We ran r²SCAN on AgBOF₂ in P2₁/c, no. 14 and found that its conduction-band density-of-states effective mass is 0.58 m₀, its CB effective density of states at 300 K is 1.1e+19 cm⁻³, its energy distance from the lowest conduction band to the next is 0.88 eV, its hole effective mass is 25 m₀, its hole DOS mass mdh is 16 m₀ and its effective density of states in the valence band at 300 K is 1.7e+21 cm⁻³.

We ran r2SCAN+U on CeAsO₃ in P2₁/m, no. 11 and found that its conduction-band density-of-states effective mass is 4.3 m₀, its CB effective density of states at 300 K is 2.2e+20 cm⁻³, its E(next same-spin CB) − E(lowest CB) is 0.02 eV, its separation between the spin-up and spin-down conduction band minima is 0.23 eV, its hole DOS mass mdh is 27 m₀ and its effective density of states in the valence band at 300 K is 3.5e+21 cm⁻³.

We ran r2SCAN+U on SrFeF₆ in P-1, no. 2 and found that its conduction-band density-of-states effective mass is 4.3 m₀, its CB effective density of states at 300 K is 2.3e+20 cm⁻³, its separation between the spin-up and spin-down conduction band minima is 1.83 eV, its hole effective mass is 2.7 m₀, its hole DOS mass mdh is 5.1 m₀ and its effective density of states in the valence band at 300 K is 2.9e+20 cm⁻³.

When KAgS in Pnma, no. 62 is calculated with r2SCAN+rVV10, the conduction-band density-of-states effective mass is 1.2 m₀, the CB effective density of states at 300 K is 3.2e+19 cm⁻³, the energy distance from the lowest conduction band to the next is 0.14 eV, the hole effective mass is 1.1 m₀, the hole DOS mass mdh is 5.1 m₀ and the effective density of states in the valence band at 300 K is 2.9e+20 cm⁻³.

We ran r²SCAN on Ce₂N₂Se in P-3m1, no. 164 and found that its conduction-band density-of-states effective mass is 4.0 m₀, its CB effective density of states at 300 K is 2e+20 cm⁻³, its energy distance from the lowest conduction band to the next is 0.19 eV, its hole effective mass is 1.5 m₀, its hole DOS mass mdh is 4.4 m₀ and its effective density of states in the valence band at 300 K is 2.3e+20 cm⁻³.

We ran r2SCAN+rVV10 on Rb₂SrNpS₄ in P2/m, no. 10 and found that its conduction-band density-of-states effective mass is 8.2 m₀, its CB effective density of states at 300 K is 5.9e+20 cm⁻³, its E(next same-spin CB) − E(lowest CB) is 0.00 eV, its separation between the spin-up and spin-down conduction band minima is 0.96 eV, its hole effective mass is 2.4 m₀ and its hole DOS mass mdh is 2.7 m₀.

We ran r²SCAN on Li₂CdUS₄ in P2/m, no. 10 and found that its conduction-band density-of-states effective mass is 2.9 m₀, its CB effective density of states at 300 K is 1.3e+20 cm⁻³, its E(next same-spin CB) − E(lowest CB) is 0.14 eV, its separation between the spin-up and spin-down conduction band minima is 0.81 eV, its hole effective mass is 1.8 m₀ and its hole DOS mass mdh is 3.2 m₀.

When C₁₄H₂₆CoO₂₀S₂ in P-1, no. 2 is calculated with r2SCAN+U+rVV10, the conduction-band density-of-states effective mass is 4.2 m₀, the CB effective density of states at 300 K is 2.2e+20 cm⁻³, the E(next same-spin CB) − E(lowest CB) is 0.65 eV, the separation between the spin-up and spin-down conduction band minima is 0.00 eV, the hole effective mass is 6.1 m₀ and the hole DOS mass mdh is 5.7 m₀.

We ran r2SCAN+rVV10 on C₁₂H₆O₄S₄ in P2₁/c, no. 14 and found that its conduction-band density-of-states effective mass is 4.3 m₀, its CB effective density of states at 300 K is 2.2e+20 cm⁻³, its energy distance from the lowest conduction band to the next is 0.00 eV, its hole effective mass is 1.3 m₀, its hole DOS mass mdh is 1.8 m₀ and its effective density of states in the valence band at 300 K is 6.2e+19 cm⁻³.

When LiIn₂AsO₆ in R3, no. 146 is calculated with r²SCAN, the conduction-band density-of-states effective mass is 0.29 m₀, the CB effective density of states at 300 K is 3.9e+18 cm⁻³, the energy distance from the lowest conduction band to the next is 3.42 eV, the hole effective mass is 4.1 m₀, the hole DOS mass mdh is 15 m₀ and the effective density of states in the valence band at 300 K is 1.5e+21 cm⁻³.

We ran r2SCAN+rVV10 on SrCaMgSbP in Cmc2₁, no. 36 and found that its conduction-band density-of-states effective mass is 0.57 m₀, its CB effective density of states at 300 K is 1.1e+19 cm⁻³, its energy distance from the lowest conduction band to the next is 0.59 eV, its hole effective mass is 0.65 m₀, its hole DOS mass mdh is 1.2 m₀ and its effective density of states in the valence band at 300 K is 3.4e+19 cm⁻³.

We ran r2SCAN+rVV10 on RbTlPaCl₆ in P-31c, no. 163 and found that its conduction-band density-of-states effective mass is 15 m₀, its CB effective density of states at 300 K is 1.4e+21 cm⁻³, its E(next same-spin CB) − E(lowest CB) is 0.00 eV, its separation between the spin-up and spin-down conduction band minima is 0.32 eV, its hole DOS mass mdh is 21 m₀ and its effective density of states in the valence band at 300 K is 2.5e+21 cm⁻³.

When RbSrPS₄ in P2₁/m, no. 11 is calculated with r2SCAN+rVV10, the conduction-band density-of-states effective mass is 0.84 m₀, the CB effective density of states at 300 K is 1.9e+19 cm⁻³, the energy distance from the lowest conduction band to the next is 0.37 eV, the hole effective mass is 1.4 m₀, the hole DOS mass mdh is 4.4 m₀ and the effective density of states in the valence band at 300 K is 2.3e+20 cm⁻³.

We ran r2SCAN+U on NdMnO₄ in I4₁/amd, no. 141 and found that its conduction-band density-of-states effective mass is 10 m₀, its CB effective density of states at 300 K is 8.3e+20 cm⁻³, its E(next same-spin CB) − E(lowest CB) is 0.33 eV, its hole effective mass is 3.7 m₀, its hole DOS mass mdh is 8.0 m₀ and its effective density of states in the valence band at 300 K is 5.6e+20 cm⁻³.

We ran r2SCAN+rVV10 on Mg₂In₂S₅ in R3m, no. 160 and found that its conduction-band density-of-states effective mass is 0.26 m₀, its CB effective density of states at 300 K is 3.3e+18 cm⁻³, its energy distance from the lowest conduction band to the next is 1.02 eV, its hole effective mass is 2.5 m₀, its hole DOS mass mdh is 7.0 m₀ and its effective density of states in the valence band at 300 K is 4.6e+20 cm⁻³.

We ran r²SCAN on ZnRhF₇ in Imma, no. 74 and found that its conduction-band density-of-states effective mass is 28 m₀, its CB effective density of states at 300 K is 3.7e+21 cm⁻³, its E(next same-spin CB) − E(lowest CB) is 0.00 eV, its hole effective mass is 15 m₀, its hole DOS mass mdh is 16 m₀ and its effective density of states in the valence band at 300 K is 1.5e+21 cm⁻³.

We ran r2SCAN+rVV10 on Fr4HgP2 in R-3m and found that its conduction-band density-of-states effective mass is 0.25 m₀, its CB effective density of states at 300 K is 3.2e+18 cm⁻³, its energy distance from the lowest conduction band to the next is 1.26 eV, its hole effective mass is 1.1 m₀, its hole DOS mass mdh is 2.2 m₀ and its effective density of states in the valence band at 300 K is 8e+19 cm⁻³.

We ran r2SCAN+rVV10 on C₉H₇BrCuN₃O₂ in P-1, no. 2 and found that its conduction-band density-of-states effective mass is 3.7 m₀, its CB effective density of states at 300 K is 1.8e+20 cm⁻³, its energy distance from the lowest conduction band to the next is 0.10 eV, its hole effective mass is 4.9 m₀, its hole DOS mass mdh is 5.9 m₀ and its effective density of states in the valence band at 300 K is 3.6e+20 cm⁻³.

We ran r²SCAN on Rb₃HfF₇ in Cm, no. 8 and found that its conduction-band density-of-states effective mass is 0.61 m₀, its CB effective density of states at 300 K is 1.2e+19 cm⁻³, its energy distance from the lowest conduction band to the next is 1.20 eV, its hole effective mass is 33 m₀, its hole DOS mass mdh is 27 m₀ and its effective density of states in the valence band at 300 K is 3.5e+21 cm⁻³.

We ran r2SCAN+rVV10 on Bi2MgTe4 in R-3m and found that its conduction-band density-of-states effective mass is 0.64 m₀, its CB effective density of states at 300 K is 1.3e+19 cm⁻³, its energy distance from the lowest conduction band to the next is 0.59 eV, its hole effective mass is 0.65 m₀, its hole DOS mass mdh is 0.72 m₀ and its effective density of states in the valence band at 300 K is 1.5e+19 cm⁻³.

When TlBCl4 in P-421c is calculated with r2SCAN+rVV10, the conduction-band density-of-states effective mass is 2.5 m₀, the CB effective density of states at 300 K is 1e+20 cm⁻³, the energy distance from the lowest conduction band to the next is 0.00 eV, the hole effective mass is 1.7 m₀, the hole DOS mass mdh is 4.9 m₀ and the effective density of states in the valence band at 300 K is 2.7e+20 cm⁻³.

When NaTlCeS₃ in P2₁/m, no. 11 is calculated with r2SCAN+rVV10, the conduction-band density-of-states effective mass is 34 m₀, the CB effective density of states at 300 K is 5e+21 cm⁻³, the energy distance from the lowest conduction band to the next is 0.00 eV, the hole effective mass is 2.0 m₀, the hole DOS mass mdh is 3.4 m₀ and the effective density of states in the valence band at 300 K is 1.6e+20 cm⁻³.

We ran r2SCAN+rVV10 on CsEuVS4 in P21/m and found that its conduction-band density-of-states effective mass is 2.3 m₀, its CB effective density of states at 300 K is 8.5e+19 cm⁻³, its E(next same-spin CB) − E(lowest CB) is 0.18 eV, its separation between the spin-up and spin-down conduction band minima is 0.29 eV, its hole effective mass is 42 m₀ and its hole DOS mass mdh is 15 m₀.

When ordered CsI₀.₇₅Cl₀.₂₅ in Cmmm, no. 65 is calculated with r2SCAN+rVV10, the conduction-band density-of-states effective mass is 0.37 m₀, the CB effective density of states at 300 K is 5.6e+18 cm⁻³, the energy distance from the lowest conduction band to the next is 0.20 eV, the hole effective mass is 5.5 m₀, the hole DOS mass mdh is 6.3 m₀ and the effective density of states in the valence band at 300 K is 4e+20 cm⁻³.

When BaAg₂GeSe₂S₂ in C2, no. 5 is calculated with r2SCAN+rVV10, the conduction-band density-of-states effective mass is 0.56 m₀, the CB effective density of states at 300 K is 1.1e+19 cm⁻³, the energy distance from the lowest conduction band to the next is 1.51 eV, the hole effective mass is 0.44 m₀, the hole DOS mass mdh is 0.45 m₀ and the effective density of states in the valence band at 300 K is 7.6e+18 cm⁻³.

When Na₄CaH₆ in Cmcm, no. 63 is calculated with r²SCAN, the conduction-band density-of-states effective mass is 0.85 m₀, the CB effective density of states at 300 K is 2e+19 cm⁻³, the energy distance from the lowest conduction band to the next is 0.00 eV, the hole effective mass is 2.9 m₀, the hole DOS mass mdh is 6.6 m₀ and the effective density of states in the valence band at 300 K is 4.3e+20 cm⁻³.

When C5H3AgBrNO3S in C2/c is calculated with r2SCAN+rVV10, the conduction-band density-of-states effective mass is 2.4 m₀, the CB effective density of states at 300 K is 9.2e+19 cm⁻³, the energy distance from the lowest conduction band to the next is 0.00 eV, the hole effective mass is 14 m₀, the hole DOS mass mdh is 12 m₀ and the effective density of states in the valence band at 300 K is 1e+21 cm⁻³.

When C₈H₁₈N₄O₅ in C2, no. 5 is calculated with r2SCAN+rVV10, the conduction-band density-of-states effective mass is 1.9 m₀, the CB effective density of states at 300 K is 6.5e+19 cm⁻³, the energy distance from the lowest conduction band to the next is 0.12 eV, the hole effective mass is 10 m₀, the hole DOS mass mdh is 12 m₀ and the effective density of states in the valence band at 300 K is 1e+21 cm⁻³.

When Na₄PuO₄ in C2/m, no. 12 is calculated with r²SCAN, the conduction-band density-of-states effective mass is 0.90 m₀, the CB effective density of states at 300 K is 2.1e+19 cm⁻³, the E(next same-spin CB) − E(lowest CB) is 0.57 eV, the hole effective mass is 20 m₀, the hole DOS mass mdh is 19 m₀ and the effective density of states in the valence band at 300 K is 2.1e+21 cm⁻³.

When Eu2YTaO7 in Cmcm is calculated with r²SCAN, the conduction-band density-of-states effective mass is 7.2 m₀, the CB effective density of states at 300 K is 4.8e+20 cm⁻³, the E(next same-spin CB) − E(lowest CB) is 0.00 eV, the separation between the spin-up and spin-down conduction band minima is 2.98 eV, the hole effective mass is 3.9 m₀ and the hole DOS mass mdh is 2.4 m₀.

We ran r²SCAN on LiAuO2 in I4122 and found that its conduction-band density-of-states effective mass is 3.9 m₀, its CB effective density of states at 300 K is 1.9e+20 cm⁻³, its energy distance from the lowest conduction band to the next is 1.30 eV, its hole effective mass is 5.7 m₀, its hole DOS mass mdh is 17 m₀ and its effective density of states in the valence band at 300 K is 1.8e+21 cm⁻³.

When Sr₂CeNpP₄ in P2/m, no. 10 is calculated with r2SCAN+rVV10, the conduction-band density-of-states effective mass is 14 m₀, the CB effective density of states at 300 K is 1.3e+21 cm⁻³, the E(next same-spin CB) − E(lowest CB) is 0.00 eV, the hole effective mass is 1.1 m₀, the hole DOS mass mdh is 1.2 m₀ and the effective density of states in the valence band at 300 K is 3.2e+19 cm⁻³.